First-principles data

* NiPt2CuGe4 (P2/m): r2SCAN+rVV10 K0 157 GPa
* Hf6In2S (Fm-3m): r²SCAN K0 114 GPa
* Pt7Si (Fm-3m): PET-OMAD-S (machine-learned potential) K0 253 GPa
* NaHg2O2I (P6222): r2SCAN+rVV10 K0 43 GPa
* CaHfIr2Al (I-4m2): r²SCAN K0 131 GPa
* Ba2ZnO2Cl2 (C2/m): GGA-PBEsol K0 41 GPa
* MgCd3S4 (P-43m): r2SCAN+rVV10 K0 62 GPa
* Fe2MnSi (P4/mmm): r²SCAN K0 191 GPa
* AgAu5Ga2 (Immm): r²SCAN K0 115 GPa
* Ag2HfSn (P4/mmm): r²SCAN K0 107 GPa
* Ca2AuP (P21/m): r²SCAN K0 57 GPa
* NbTa2Mo5 (I4/mmm): PET-OMAD-S (machine-learned potential) K0 225 GPa
* Al4PAsSb2 (Pmm2): PET-OMat-S (machine-learned potential) K0 60 GPa
* Ba2SrCaSe4 (P2/m): r2SCAN+rVV10 K0 45 GPa
* CoPTe (Pca21): r²SCAN K0 123 GPa
* Ga2Si2O7 (P21/c): r2SCAN+rVV10 K0 132 GPa